Simulation summary

At the r2SCAN+U level, rhombohedral InUCl6 (R-3, no. 148) shows an average Bader volume of In of 31.2 Å^3, an average Bader volume of U of 17.4 Å^3 and an average Bader volume of Cl of 34.4 Å^3.
At the r2SCAN level, MgRu2Si2 (I4/mmm) shows an average Bader volume of Mg of 6.5 Å^3, an average Bader volume of Ru of 21.9 Å^3 and an average Bader volume of Si of 14.0 Å^3.
At the r2SCAN level, triclinic Lu4(Te4O10)(SO4)4 (P-1, no. 2) shows an average Bader volume of Lu of 12.0 Å^3, an average Bader volume of Te of 19.4 Å^3, an average Bader volume of S of 3.3 Å^3 and an average Bader volume of O of 15.9 Å^3.
According to r2SCAN+U, trigonal LaCrUO6 (P-31c, no. 163) has an average Bader volume of La of 19.4 Å^3, an average Bader volume of Cr of 7.8 Å^3, an average Bader volume of U of 14.3 Å^3 and an average Bader volume of O of 14.7 Å^3.
According to r2SCAN, Zr2Ru5B4 (Pbam) has an average Bader volume of Zr of 12.0 Å^3, an average Bader volume of Ru of 15.0 Å^3 and an average Bader volume of B of 8.0 Å^3.
At the r2SCAN level, monoclinic Ag3SiF7 (Cm, no. 8) shows an average Bader volume of Ag of 18.7 Å^3, an average Bader volume of Si of 2.3 Å^3 and an average Bader volume of F of 12.0 Å^3.
At the r2SCAN level, tetragonal TiWIr6 (P4/mmm, no. 123) shows an average Bader volume of Ti of 8.4 Å^3, an average Bader volume of W of 11.8 Å^3 and an average Bader volume of Ir of 15.8 Å^3.
At the r2SCAN level, trigonal Sr6RhAg (P-31c, no. 163) shows an average Bader volume of Sr of 36.4 Å^3, an average Bader volume of Rh of 69.2 Å^3 and an average Bader volume of Ag of 66.8 Å^3.
According to r2SCAN+rVV10, monoclinic C16H14CdN2O6 (C2/c, no. 15) has an average Bader volume of N of 13.1 Å^3, an average Bader volume of H of 4.6 Å^3, an average Bader volume of Cd of 15.2 Å^3, an average Bader volume of C of 9.8 Å^3 and an average Bader volume of O of 16.6 Å^3.
According to r2SCAN, tetragonal LaNiIrGe2 (I-4m2, no. 119) has an average Bader volume of La of 20.9 Å^3, an average Bader volume of Ni of 13.6 Å^3, an average Bader volume of Ir of 21.7 Å^3 and an average Bader volume of Ge of 17.4 Å^3.
At the r2SCAN level, BaCdPH (R-3m) shows an average Bader volume of Ba of 27.1 Å^3, an average Bader volume of Cd of 23.3 Å^3, an average Bader volume of P of 31.7 Å^3 and an average Bader volume of H of 11.2 Å^3.
According to r2SCAN+U, orthorhombic Mg3NiO4 (Cmmm, no. 65) has an average Bader volume of Mg of 4.4 Å^3, an average Bader volume of Ni of 8.7 Å^3 and an average Bader volume of O of 13.0 Å^3.
According to r2SCAN+rVV10, rhombohedral KCmS2 (R-3m, no. 166) has an average Bader volume of K of 20.8 Å^3, a mean Bader volume per curium atom of 19.7 Å^3 and an average Bader volume of S of 32.9 Å^3.
According to r2SCAN, hexagonal Hf6CuIn2 (P-62m, no. 189) has an average Bader volume of Hf of 19.0 Å^3, an average Bader volume of Cu of 20.7 Å^3 and an average Bader volume of In of 26.9 Å^3.
According to r2SCAN, rhombohedral Y2Ir3Al (R-3m, no. 166) has an average Bader volume of Y of 14.2 Å^3, an average Bader volume of Ir of 24.1 Å^3 and an average Bader volume of Al of 6.2 Å^3.
At the r2SCAN level, hexagonal CaAu4Zn6 (P-6m2, no. 187) shows an average Bader volume of Ca of 14.5 Å^3, an average Bader volume of Au of 24.2 Å^3 and an average Bader volume of Zn of 14.0 Å^3.